Computed values

Compound & Symmetry & Theory & Result \\
\hline
Mg2ZnN2 & I4/mmm & DFT-r2SCAN & volume of the conventional unit cell 159.0 Å³; number of formula units Z 2 \\
MnPo$_{7}$O$_{16}$ & C2, No. 5 & DFT-r2SCAN & volume of the conventional unit cell 1334 Å³; number of formula units Z 4; volume per atom 13.90 Å³ \\
Mn$_{6}$Au$_{2}$Sn & I4/mmm, No. 139 & DFT-r2SCAN & volume of the conventional unit cell 293.4 Å³; number of formula units Z 2; volume per atom 16.30 Å³ \\
black orthorhombic cesium lead triiodide & - & RPBE & volume of the conventional unit cell (Z = 4) 1091 Å³; volume per atom 54.54 Å³ \\
ε-cobalt monosilicide & - & PET-OMAD-S (machine-learned potential) & volume of the conventional unit cell (Z = 4) 84.30 Å³ \\
lithium niobite (LiNbO$_{2}$) & - & DFT-HSE06 & volume of the conventional unit cell (Z = 2) 75.38 Å³ \\
ErRu2Ge2 & I4/mmm & DFT-PBE & volume of the conventional unit cell (10 atoms) 177.6 Å³ \\
Ac$_{2}$CdH$_{2}$ & I4/mmm, No. 139 & DFT (LDA) & volume of the conventional unit cell (10 atoms) 222.9 Å³; volume per atom 22.29 Å³ \\
wurtzite zinc telluride & P6$_{3}$mc, No. 186 & Stillinger-Weber (force field) & volume of the conventional unit cell 113.5 Å³; number of formula units Z 2 \\
NiPtF$_{6}$ & R$\bar{3}$, No. 148 & DFT (LDA) & volume of the conventional unit cell (hexagonal axes) 264.7 Å³; number of atoms in the cell 24; volume per atom 11.03 Å³ \\
EuMn$_{6}$Sn$_{6}$ & P6/mmm, No. 191 & PBE+U & volume of the conventional unit cell 237.2 Å³; number of atoms in the cell 13 \\
rubidium-intercalated graphite (RbC$_{8}$) & - & AM05 & volume of the conventional unit cell (Z = 8) 956.2 Å³; volume per atom 13.28 Å³ \\
CaLaS2 & P4/mmm & TM & volume of the conventional unit cell 96.44 Å³; number of atoms in the cell 4 \\
CdMnSe$_{2}$ & P$\bar{4}$m2, No. 115 & r2SCAN+rVV10 & volume of the conventional unit cell (Z = 1) 105.6 Å³ \\
CsCl-type SmCd & Pm-3m & DFT-PBEsol & volume of the conventional unit cell (2 atoms) 55.43 Å³ \\
BaCrReO6 & P312 & r2SCAN+U & volume of the conventional unit cell 131.8 Å³; number of atoms in the cell 9 \\
orthorhombic heptachromium tricarbide & - & optB88-vdW & volume of the conventional unit cell (Z = 4) 375.2 Å³ \\
SnHg$_{3}$Se$_{2}$Te$_{2}$ & Cmm2, No. 35 & DFT-PBEsol & volume of the conventional unit cell (16 atoms) 487.9 Å³ \\
Pt$_{2}$CuZn & Fm$\bar{3}$m, No. 225 & DFT-PBEsol & volume of the conventional unit cell 216.0 Å³; number of atoms in the cell 16 \\
LuScNb$_{2}$O$_{8}$ & I$\bar{4}$m2, No. 119 & DFT (LDA) & volume of the conventional unit cell (24 atoms) 312.9 Å³ \\
MgCdZn2TeSe3 & Cm & DFT-PBEsol & volume of the conventional unit cell 417.0 Å³; number of formula units Z 2 \\
CoCu$_{2}$ & Cmcm, No. 63 & DFT-PBEsol & volume of the conventional unit cell 132.8 Å³; number of formula units Z 4; volume per atom 11.07 Å³ \\
BrF$_{2}$ & P1, No. 1 & r2SCAN+rVV10 & volume of the conventional unit cell 105.2 Å³; number of atoms in the cell 6 \\
Pb$_{2}$SrCaSe$_{4}$ & P2/m, No. 10 & PET-MAD-S 1.6 (machine-learned potential) & volume of the conventional unit cell 233.3 Å³; number of formula units Z 1; volume per atom 29.16 Å³ \\